Compound & Space group & Case & measured & Theory & Result \\
\hline
Ca2Pd2Zn & Immm, orthorhombic & - & - & r²SCAN & density 5.61 g cm⁻³; cohesive energy 3.47 eV atom⁻¹; N(E_F) 0.40 per eV per atom \\
Li2TiO3 (lithium metatitanate) & Fddd, orthorhombic & - & Li2TiO3 (β, C2/c): density = 3.413 g/cm³ (ceramic, biphasic sample, nominal 20 mol% Li2TiO3 in Li4SiO4, XRD Rietveld refinement) & r²SCAN & density 3.47 g cm⁻³; energy above the convex hull of competing phases -56 meV per atom; cohesive energy 5.60 eV atom⁻¹ \\
CdZn2V6O12 & I41/a, tetragonal & - & - & r²SCAN+U & density 5.31 g cm⁻³; energy above the convex hull of competing phases 7 meV per atom \\
CsTl4F5 & P-1, triclinic & - & - & r²SCAN & density 6.96 g cm⁻³; energy above the convex hull of competing phases 49 meV per atom; cohesive energy 3.37 eV atom⁻¹ \\
In2Se2S & Cm, monoclinic & - & - & r²SCAN+rVV10 & density 5.51 g cm⁻³; energy above the convex hull of competing phases 18 meV per atom; cohesive energy 3.44 eV atom⁻¹ \\
scheelite-type sodium cerium molybdate & I-4, tetragonal & - & - & r²SCAN & density 4.93 g cm⁻³; energy above the convex hull of competing phases -44 meV per atom; cohesive energy 5.86 eV atom⁻¹ \\
ScTaAl3C4 & P-6m2, hexagonal & - & - & PBE & density 5.67 g cm⁻³; energy above the convex hull of competing phases 68 meV per atom; cohesive energy 6.34 eV atom⁻¹; N(E_F) 0.19 per eV per atom \\
W2CoNiSi2 & Cmcm, orthorhombic & spin-unpolarized & - & r²SCAN & density 12.45 g cm⁻³; cohesive energy 6.16 eV atom⁻¹; N(E_F) 0.527 per eV per atom \\
cubic perovskite cesium calcium hydride & - & - & - & PBE & density 2.96 g cm⁻³; cohesive energy 2.28 eV atom⁻¹ \\
hexagonal potassium lithium sulfate & - & - & density = 2.393 g/cm³ & r²SCAN & density 2.40 g cm⁻³; energy above the convex hull of competing phases -7 meV per atom; cohesive energy 4.44 eV atom⁻¹ \\
ordered Sn0.1Ge0.8Si0.1 & I-4, tetragonal & - & - & r²SCAN & density 5.13 g cm⁻³; energy above the convex hull of competing phases 24 meV per atom; cohesive energy 3.87 eV atom⁻¹ \\
V2SiO5 & Fddd, orthorhombic & - & - & r²SCAN+U & density 3.88 g cm⁻³ \\